DFT results

Calculations on monoclinic AlCrW₂O₈ (No. 13) with r²SCAN+U yield a G-modulus of 107 GPa and a Young's modulus of 279 GPa. With r²SCAN, we obtain for weberite-type Gd₃TaO₇ (No. 20) a G-modulus of 82.2 GPa, a Young's modulus of 207 GPa, a Poisson's ratio ν of 0.26, a crystal density of 8.37 g/cm3, a bulk modulus of elasticity of 137 GPa and an elastic anisotropy index Aᵁ of 0.38. With r²SCAN, we obtain for LiPrSi2O6 (C2/c) a G-modulus of 49 GPa and a Young's modulus of 124 GPa. Calculations on cubic Ba₆Sr₂Au (No. 225) with r²SCAN yield a G-modulus of 4.8 GPa, a Young's modulus of 12.4 GPa, a Poisson's ratio ν of 0.29, a crystal density of 3.68 g/cm3, a bulk modulus of elasticity of 9.9 GPa and an elastic anisotropy index Aᵁ of 2.0. With r²SCAN, we obtain for orthorhombic SrTb₂O₄ (No. 62) a G-modulus of 66 GPa and a Young's modulus of 168 GPa. With r²SCAN, we obtain for Ti4Cu8Zn3Al (Pm-3m) a G-modulus of 62 GPa and a Young's modulus of 164 GPa. With r²SCAN, we obtain for orthorhombic La₂GaAl₃ (No. 25) a G-modulus of 51.5 GPa, a Young's modulus of 123 GPa, a Poisson's ratio ν of 0.19, a crystal density of 4.70 g/cm3, a bulk modulus of elasticity of 64.0 GPa and an elastic anisotropy index Aᵁ of 0.25. Calculations on tetragonal Y₄BiTe₃ (No. 139) with r²SCAN+D4 yield a G-modulus of 31 GPa and a Young's modulus of 80 GPa. With r²SCAN, we obtain for monoclinic Sr₃Si₈P₁₄ (No. 14) a G-modulus of 38.2 GPa, a Young's modulus of 93.6 GPa, a Poisson's ratio ν of 0.22, a crystal density of 2.83 g/cm3, a bulk modulus of elasticity of 55.8 GPa and an elastic anisotropy index Aᵁ of 0.30. With r²SCAN, we obtain for cubic TaNb₃Fe₄Ru₄Al₄ (No. 215) a G-modulus of 139 GPa and a Young's modulus of 348 GPa. Calculations on Ga3AsS3 (Pmn21) with r²SCAN+rVV10 yield a G-modulus of 27 GPa and a Young's modulus of 68 GPa. Calculations on monoclinic AgScSn₂Te₄ (No. 10) with r²SCAN+rVV10 yield a G-modulus of 25.2 GPa, a Young's modulus of 65.4 GPa, a Poisson's ratio ν of 0.29, a crystal density of 6.47 g/cm3, a bulk modulus of elasticity of 53.1 GPa and an elastic anisotropy index Aᵁ of 1.1. With r²SCAN, we obtain for tetragonal PrAg₂Si₂ (No. 139) a G-modulus of 60.9 GPa, a Young's modulus of 152 GPa, a Poisson's ratio ν of 0.25, a crystal density of 7.09 g/cm3, a bulk modulus of elasticity of 101 GPa and an elastic anisotropy index Aᵁ of 0.21. With r²SCAN+rVV10, we obtain for Ba6RhN (C2/m) a G-modulus of 7.7 GPa, a Young's modulus of 19.7 GPa, a Poisson's ratio ν of 0.27, a crystal density of 4.47 g/cm3, a bulk modulus of elasticity of 13.2 GPa and an elastic anisotropy index Aᵁ of 1.9. With r²SCAN, we obtain for tetragonal EuZn₂Ge₂ (No. 129) a G-modulus of 34.1 GPa, a Young's modulus of 88.1 GPa, a Poisson's ratio ν of 0.29, a crystal density of 7.29 g/cm3, a bulk modulus of elasticity of 70.0 GPa and an elastic anisotropy index Aᵁ of 0.25. Calculations on YNiAs (P63/mmc) with r²SCAN yield a G-modulus of 55 GPa and a Young's modulus of 144 GPa. Calculations on rhombohedral Sr₂LaRh₉ (No. 166) with r²SCAN yield a G-modulus of 45.6 GPa, a Young's modulus of 123 GPa, a Poisson's ratio ν of 0.35, a crystal density of 9.43 g/cm3, a bulk modulus of elasticity of 137 GPa and an elastic anisotropy index Aᵁ of 0.84. With r²SCAN, we obtain for orthorhombic GaAlO₃ (No. 33) a G-modulus of 91 GPa and a Young's modulus of 240 GPa. Calculations on SrLa5Te8 (I-4) with r²SCAN+rVV10 yield a G-modulus of 26.8 GPa, a Young's modulus of 68.7 GPa, a Poisson's ratio ν of 0.28, a crystal density of 6.56 g/cm3, a bulk modulus of elasticity of 52.3 GPa and an elastic anisotropy index Aᵁ of 0.25. Calculations on tetragonal Ti₅TaPt₂ (No. 115) with r²SCAN yield a G-modulus of 79.1 GPa, a Young's modulus of 205 GPa, a Poisson's ratio ν of 0.30, a crystal density of 10.4 g/cm3, a bulk modulus of elasticity of 169 GPa and an elastic anisotropy index Aᵁ of 0.09. With r²SCAN+rVV10, we obtain for orthorhombic Ba₂BiInS₅ (No. 36) a G-modulus of 23 GPa and a Young's modulus of 60 GPa. With r²SCAN, we obtain for monoclinic Na₂NpHfN₄ (No. 10) a G-modulus of 63.0 GPa, a Young's modulus of 160 GPa, a Poisson's ratio ν of 0.27, a crystal density of 7.93 g/cm3, a bulk modulus of elasticity of 101 GPa and an elastic anisotropy index Aᵁ of 2.1. Calculations on tetragonal CuBe₂O₃ (No. 131) with r²SCAN+U yield a G-modulus of 82 GPa and a Young's modulus of 218 GPa. Experimentally, CsErZnSe3 (Cmcm) has a density of 5.66 g/cm³ (orthorhombic, 153 K, X-ray density from lattice parameters). With r²SCAN+rVV10, we obtain for CsErZnSe3 (Cmcm) a G-modulus of 20.3 GPa, a Young's modulus of 49.8 GPa, a Poisson's ratio ν of 0.23, a crystal density of 5.73 g/cm3, a bulk modulus of elasticity of 28.8 GPa and an elastic anisotropy index Aᵁ of 1.0.